When TaMn [Pm-3m] (double counting: fixed, bands: r2scan, kelvin: 600) is calculated with r2SCAN+DMFT at 600 K with a fixed double counting, the magnetic-ion character at the poorer band edge in DMFT, set to 0 if gapless or if a wide band determines the gap is 0.00 %. We ran r2SCAN+rVV10 on 1L PtTe2/Ti3C2Cl2 and found that its unrelaxed work of separation W_sep is 0.236 J/m², its interface distance d is 3.599 Å, its work function Φ of the contact is 4.529 eV and its vacuum level shift on adding the 2D layer is 0.108 eV. When the CuO2Br (11-20) surface [R-3m] (7.9 Å slab) is calculated with HISS, the calculated energy gap is 0.0 eV. When a zirconium dopant on a scandium site (ZrSc) in cubic Sc2O3 (crystallographic site 8a located at 0, 0, 0) is calculated with r2SCAN with HSE06 band edges, the unpaired electron number in the q = +1 state is 0.00, the unpaired electron number in the q = 0 state is 1 and the unpaired electron number in the q = -1 state is 0.00.